Calculated properties

Fe₃NiSi₄ in R3, No. 146 / SevenNet-l3i5 (machine-learned potential) / unit-cell volume (hexagonal axes) 266.2 Å³ / number of formula units Z 3
KSnP in P3m1, No. 156 / r2SCAN+rVV10 / unit-cell volume (3 atoms) 87.75 Å³